First-principles data

r²SCAN with HSE06 band edges gives Mg on Sn's site in MgSnN2 in I-42d (remark: further charges may be stable) a unpaired electrons (charge -1) of 1 and a unpaired electrons (charge -2) of 0.00.

an optimally tuned hybrid (PBE-based) predicts that PbUO4 in Pbcm has a tuned share of exact exchange at short range of 19.0 % and a spread of the Wannier function that it's tuned on of 2.52 Å².

Experiment gives Ca2Al(OH)6I(H2O)2 (iodoaluminate AFm, R-3) a density of 2.421 g/cm³ (X-ray diffraction). r²SCAN+rVV10 gives Ca2Al(OH)6I·2H2O in P1 an energy above hull of 0.0 meV/atom, a cohesive energy of 4.30 eV/atom, a density of 2.49 g/cm³ and a formation energy with spin-orbit coupling of -1.759 eV/atom.

r2SCAN gives Sr4Sb2O in I4mm (+2.4% isotropic strain within the (001) plane) a lattice constant a of 5.094 Å, a lattice constant c of 17.07 Å, a density of 4.574 g/cm³, a mean distance to the nearest neighbour of 2.861 Å, a shortest distance from Sr to its first shell of neighbours of 2.547 Å and a longest distance from Sr to its first shell of neighbours of 3.822 Å.

r2SCAN predicts that MoNiIrSi2 in P-1 has a largest atomic moment of 0.26 μB, a magnetisation of 0.00 T, a size of the spin polarisation at Fermi level of 0.00 % and a lead of parallel spins over the best other order of -5 meV per magnetic atom.

PET-MAD-S 1.6 (machine-learned potential) gives CuGa2AsSeS in C222_1 a bulk modulus of 67 GPa.

r²SCAN+rVV10 with HSE06 band edges predicts that a native Ge interstitial (Ge_{i}) in Cs2GeCl6 in Fm-3m (remark: further charges may be stable) has a zero phonon line (electron capture at charge +3) of 1.83 eV.

BLYP predicts that Ba2Mg6PbSi2 in Cm (cell parameters taken from Ba2Mg6Si2Ge) has a density of states within about 0.4 eV of the Fermi level of 0.371 states/eV per atom.

r²SCAN + spin-orbit coupling gives Ni2Pt3Cu in P4/mmm a spin magnetisation of 0.42 T.

r²SCAN with HSE06 band edges predicts that ZrO2 with a crystalline ZrC overlayer, with 2 O/nm² at the interface (remark: a learned potential made the glass; doubtful) has a hole barrier of 4.309 eV.

r2SCAN gives La2ScPd4Al3 in P-4m2 a resistivity times mean free path along worst axis of 46.6 ×10⁻¹⁶ Ω m².

r²SCAN with HSE06 band edges gives Sm incorporated on the Cd sublattice (Sm_{Cd}) in CdSbS2Cl in Pnma (in the growth regime where the defect forms most readily) a formation energy with Fermi level in mid gap of 0.63 eV.

r2SCAN gives SrMg6Zn3 in P2_1/m an energy of formation of -0.10 eV per atom.

HSE06 gives the Zn-O pair (Zn_{Al}–O_{N}) in w-AlN (remark: at or just beyond a band edge in HSE06) a transition level above valence band (0/-2) of 5.62 eV and a transition level below conduction band (0/-2) of -0.02 eV.

r2SCAN gives LaNiScS3 in P2_1/m a quadrupole coupling size (Ni) of 1.98 MHz, a highest NQR line (Ni) of 1.03 MHz, a field gradient Vzz (Sc) of -1.62 ×10²¹ V/m², a field gradient's asymmetry (Sc) of 0.57, a quadrupole coupling size (Sc) of 8.63 MHz and a highest NQR line (Sc) of 1.78 MHz.

r²SCAN + spin-orbit coupling predicts that electrons in InAl2N3 in Cmc21 has a highest power factor over relaxation time (300 K) of 2.1 ×10¹⁰ W/(m K² s), a highest power factor over relaxation time (600 K) of 5.8 ×10¹⁰ W/(m K² s) and a highest power factor over relaxation time (900 K) of 10 ×10¹⁰ W/(m K² s).